Calculated properties

formula; space group; functional; result
cubic BAs; F-43m; r2SCAN+rVV10; unit cell volume (8 atoms) 108.9 Å³
Cr3Te2O10; P-1; PBE+U; "unit cell volume 177.0 Å³; number of atoms in the cell 15"
InBiO2; P6_3/mmc; DFT (LDA); "unit cell volume 148.7 Å³; number of formula units Z 2; volume per atom 18.58 Å³"
AgCuGa; R3m; PET-OMAD-S (machine-learned potential); unit cell volume (hexagonal axes, Z = 3) 131.6 Å³